DFT results

MnCr₃S₅Br (Cm, No. 8) | r2SCAN | total spin moment: 8.0 μB/formula unit
BeHgMnSe₃ (Imm2, No. 44) | HSE06 (remark: not the ground state) | net moment: 5.00 μB/formula unit
Mg5CdS6 (P3m1) | r2SCANh | total spin moment per formula unit: 0.00 μB
Rb₂NiCl₆ (P-3m1, No. 164) | r2SCAN+rVV10 | net moment: 0.00 μB/formula unit
Ti₂In₂N (P-3m1, No. 164) | r2SCAN+rVV10 | net magnetic moment: 0.00 μB/formula unit
Nd₂Ni₂GeSi (P-6m2, No. 187) | mBEEF (remark: another spin order may be lower) | total spin moment per formula unit: 7.71 μB
Sr₂CrSnO₆ (P4/mmm, No. 123) | r2SCAN+U | total magnetic moment: 0.00 μB/formula unit
Mg₃RuO₅ (Cm, No. 8) | r2SCAN (remark: the magnetic order is undecided) | magnetic moment per formula unit: 0.50 μB